Calculated properties

Q: What does GFN1-xTB (tight binding) give for trigonal Sn3Ge5 (P3m1)?
A: The unit cell volume (8 atoms) is 218.9 Å³ and the volume per atom is 27.36 Å³.